Pd6SbTe2 (I4mm) / r²SCAN / unscreened plasma energy of free electrons: 4.05 eV / least unscreened plasma energy over polarisations: 1.58 eV / lowest plasmon: 14.49 eV / plasmonic quality −ε1/ε2 at 633 nm: 0.49 / sunlight absorbed by an opaque piece: 38 % / daylight through a 10 nm film: 33 %
V₁₂PdSi₃ (No. 47) / r²SCAN / elastic constant (C44): 92.3 GPa / elastic constant (C55): 98.8 GPa / elastic constant (C66): 87.3 GPa
β-BaHf(PO₄)₂ / r²SCAN / energy above hull: 8 meV/atom / cohesive energy: 6.25 eV/atom / density: 4.66 g/cm³ / formation energy with spin-orbit coupling: -3.094 eV/atom
lithium disilicate (Li₂Si₂O₅) (No. 37) / r²SCAN / energy above hull: 0.0 meV/atom / cohesive energy: 5.80 eV/atom / density: 2.46 g/cm³; vs measured: density = 2.454 g/cm³ (orthorhombic)
Ca2NCl (R-3m), electrons / HSE06 with spin–orbit coupling / Seebeck coefficient at 300 K (doping 1e+18 per cm³): -530 μV/K / Seebeck coefficient at 300 K (doping 1e+19 per cm³): -334 μV/K / Seebeck coefficient at 300 K (doping 1e+20 per cm³): -152 μV/K / Seebeck coefficient at 300 K (doping 1e+21 per cm³): -41 μV/K
K₃Os(SO₂)(CN)₄·H₂O (No. 2) / r2SCAN+rVV10 shifted to the HSE06 gap / refractive index at 589 nm (at 15° from b): 1.81 / refractive index at 589 nm (at 19° from c): 1.87 / refractive index at 589 nm (at 44° from a): 1.93
BaBiNbO6 (P-31c), neutral Nb vacancy, Nb-rich / r²SCAN / formation energy: 13.18 eV
CuScF5 (C2/c) / r2SCAN+U / largest spin moment within a sphere: 0.81 μB / mean spin splitting in the top 1 eV of filled states: 0.012 eV / mean spin splitting in the bottom 1 eV of empty states: 0.004 eV / best other order less best altermagnet: 0.0 meV per magnetic atom